Within r2SCAN+rVV10 with HSE06 band edges, a native S interstitial in P1 S1 Sc1 Se3 [P-1, #2] (at the defect's most favorable μ limit) (remark: further charges may be stable) is found to have a formation energy with Fermi level at valence band top (charge 0) of 1.19 eV.
Within r2SCAN with HSE06 band edges, a Sn substitutional on In in Cu1 In1 Se3 Zr1 [Cmcm, #63] (at the defect's most favorable μ limit) is found to have a formation energy with Fermi level at valence band top (charge +1) of -0.08 eV and a formation energy with Fermi level at valence band top (charge 0) of 0.70 eV.